DFT results

r2SCAN+rVV10 gives TlAg3HfTe4 [No. 215] an average atomic basin volume of thallium from Bader analysis of 36.3 Å3, an average atomic basin volume of silver from Bader analysis of 26.8 Å3, an average atomic basin volume of hafnium from Bader analysis of 16.7 Å3 and an average atomic basin volume of tellurium from Bader analysis of 43.8 Å3. r²SCAN gives Ti4AgC3 [No. 194] a density of states at the Fermi energy of 0.44 per eV per atom. r²SCAN gives MnNi4Au [No. 216] (remark: metallic, and in good metals electrons carry most of the heat) a K/G of 2.18, a longitudinal speed of sound of 5.12 km s⁻¹, a transverse wave speed cT of 2.73 km s⁻¹, an average sound speed v_avg of 3.05 km s⁻¹, a ΘD of 393 K and a lower limit of lattice thermal conductivity of 1.1 W/(m·K). r2SCAN+U gives Rb2KNiF6 [I4/mmm] a TCW of 0.52 K. r2SCAN+rVV10 gives Ba6Te3SeS2 [C2/m] an effective hole mass parallel to b of 0.70 m_e, a mh* (∥ a) of 0.71 m_e and a hole effective mass mh* normal to the (001) plane of 1.1 m_e. MACE-MPA-0 (machine-learned potential) gives Fe4PtPdNi2 [No. 65] a polycrystalline shear modulus in the Voigt-Reuss-Hill approximation of 72.32 GPa, a Young's modulus (Voigt–Reuss–Hill average) of 190.6 GPa, a Poisson's ratio from the Hill-averaged bulk and shear moduli of 0.318, a longitudinal wave velocity of the polycrystalline aggregate of 5.104 km s⁻¹, a polycrystalline shear wave velocity of 2.639 km s⁻¹ and a Debye characteristic temperature from elastic data of 375.6 K. GGA-PBEsol predicts that Ba2CoNaN [P4/mmm] has a density of states N(E) averaged over approximately EF ± 0.4 eV of 0.561 states/eV per atom. r2SCAN+rVV10 predicts that Ba2Cd2O2SeS [No. 156] has an in-plane (ab) hole effective mass of 0.76 m_e and a c-axis hole effective mass of 33 m_e. r²SCAN predicts that Ca2MnAlS5 [No. 36] has a B0 of 51 GPa. r²SCAN predicts that PdTe [R3m] has a density of states at the Fermi energy of 0.42 per eV per atom. r2SCAN+rVV10 gives Rb3Pr3P4S16 [No. 2] an occupation n_4p per Rb atom of 6.0, a Rb 4p-band center vs. VBM (occupied states) of -10.12 eV, an occupation n_5d per Pr atom of 1.8, an occupation n_3p per P atom of 2.8, an occupation n_3p per S atom of 4.6 and a S 3p-band center vs. VBM (occupied states) of -2.18 eV. r2SCAN+rVV10 predicts that HfTiBi4 [I422] has an ε″ (interband, 0.5 eV) of 61, an ε″ (interband, 0.75 eV) of 45, an ε″ (interband, 1 eV) of 41, an ε″ (interband, 1.25 eV) of 38, an ε″ (interband, 1.5 eV) of 31 and an ε″ (interband, 2 eV) of 31. Experimentally, Bi2Ge2Te5 (P-3m1) has a density of 7.28 g/cm³ (trigonal, 87 K, from X-ray cell). rev-vdW-DF2 gives hexagonal Bi2Ge2Te5 a mass density of 7.09 g/cm^3 and a decomposition energy ΔEd (compound minus competing phases) of 8 meV per atom. r2SCAN+rVV10 gives molybdenum(100) on top of magnesium aluminate (110), coincidence cell 3 a closest atomic contact across the interface of 1.98 angstrom and an interface dipole Δ of 0.0975 eV. r2SCAN+U gives RbNpO3 [No. 221] a calculated smallest direct gap of 1.50 eV and a calculated Eg^SOC of 0.87 eV. r²SCAN predicts that K3NdSi2O7 [No. 193] has an energy offset between the first and second valence bands of 0.00 eV. r²SCAN gives CoNi5 [P-6m2] a log-log slope of magnetic moment versus volume of 0.58 and a B of 218 GPa. r2SCAN+U gives PbCrO(BO3) [Pnma] (remark: without LO-TO splitting) an ω_max(Γ) of 1303 cm^-1. r2SCAN+rVV10 gives a (001)-oriented SiTe3 surface [No. 62] (SiTe3 termination above SiTe3) an isotropic part of the surface stress tensor (positive for tension) of 0.0 N/m. rMS-RPBEl gives neutral antisite As on the Ga sublattice (next to 2 N) in Ga3B5N4As4 [No. 8] (32-atom supercell) a density of states N(E) averaged over approximately EF ± 0.4 eV of 0.091 states/eV per atom. r2SCAN+rVV10 gives CuAu2InTe4 [No. 121] an ωp of 3.54 eV, an rms electron group velocity at EF of 5.02 ×10⁵ m/s, a resistivity–mean free path product (ρλ) of 21.5 ×10⁻¹⁶ Ω m², a minimum unscreened plasma frequency of 3.35 eV, a maximum plasma frequency of 3.64 eV and a resistivity × MFP along the best axis of 20.1 ×10⁻¹⁶ Ω m². r²SCAN gives HfNb15 [Pm-3m] an ε″ (interband, 0.5 eV) of 46, an ε″ (interband, 0.75 eV) of 15, an ε″ (interband, 1 eV) of 13, an ε″ (interband, 1.25 eV) of 14, an ε″ (interband, 1.5 eV) of 15 and an ε″ (interband, 2 eV) of 14. DD-RSH-CAM gives Ca on the Si site in 4H-silicon carbide [No. 186] (site at 0 0 0, multiplicity 2, Wyckoff letter a) (remark: further charges may be stable) a zero-phonon line (ZPL) for hole capture at q = -2 of 1.82 eV, a relaxation energy E_rel (hole capture, initial charge -2) of 0.40 eV, a mean energy of the phonons coupled to hole capture by a centre of charge -2 of 65 meV, a lower-bound estimate of the Huang–Rhys parameter S for hole trapping in charge state -2 of 6.2, a classical energy barrier for hole capture by multiphonon emission at charge -2 of 1.26 eV and an emission peak energy for radiative hole capture in charge state -2 of 1.42 eV. r2SCAN+rVV10 gives Mg5Al(OH)13·4H2O [No. 1] an electron effective mass along [100] of 0.71 m_e, an electron effective mass m* along a direction tilted 2° from the reciprocal axis b* of 0.85 m_e and a me* (⊥ ab) of 3.5 m_e.